Calculated properties

With r2SCAN+rVV10, we obtain for Tl2CO3 (C2/m) a formation energy relative to the convex hull of 0.0 meV atom⁻¹, a cohesive energy of 4.74 eV/atom, a calculated density of 7.60 g/cm3 and a formation energy with SOC of -1.188 eV/atom. In the lab, it shows a density of 7.11 g/cm³ (monoclinic, 298 K) and a formation enthalpy of -700 kJ/mol (298 K). With r2SCAN, we obtain for CaPtInSn (Amm2) a worst-axis ρ_0λ of 26.2 ×10⁻¹⁶ Ω m². Calculations on CoGaGe2 (Cmcm) with r2SCAN yield a computed energy band gap of 0.00 eV. With r2SCAN + spin-orbit coupling, we obtain for Hf2FeCo (Fm-3m) a μ₀M_spin of 0.21 T. With r2SCAN+rVV10 and r2SCAN, we obtain for Sb8Se3S9 (P-1) a Fröhlich polaron constant α of conduction electrons of 1.37, an E_b (electron polaron) of 31 meV, an electron polaron effective mass of 0.64 m_e, an α_h of 1.60, a hole polaron stabilization energy of 38 meV and a hole effective mass including the polaron correction of 1.2 m_e. Calculations on TaNb6Mo5 (Cmmm) with r2SCAN yield a worst-axis ρ_0λ of 9.47 ×10⁻¹⁶ Ω m². Calculations on p-type transport in orthorhombic Sc2Mo3O12 with r2SCAN + spin-orbit coupling (remark: The holes are so heavy that they may hop rather than move in bands, which the calculation assumes) yield a thermopower at 300 K for a doping level of 1e+18 cm⁻³ of 713 μV K⁻¹, a thermopower at 300 K for a doping level of 1e+19 cm⁻³ of 515 μV K⁻¹, a thermopower at 300 K for a doping level of 1e+20 cm⁻³ of 318 μV K⁻¹ and a thermopower at 300 K for a doping level of 1e+21 cm⁻³ of 132 μV K⁻¹. With r2SCAN with HSE06 band edges, we obtain for Cl on O's site in SnB4O7 (Pmn21) (site 2a at 0 0.77 0.34) (remark: further charges may be stable) a ZPL for capture of a valence-band hole (initial charge state 0) of 4.19 eV, a relaxation energy for hole capture in charge state 0 of 1.55 eV, a ⟨ħω⟩ (h⁺ capture, initial q = 0) of 57 meV, a Huang–Rhys factor S (lower bound, hole capture, q = 0) of 27.1, a classical NMP hole-capture barrier (initial charge state 0) of 1.13 eV and a luminescence peak if a centre of charge 0 captures a hole radiatively of 2.64 eV.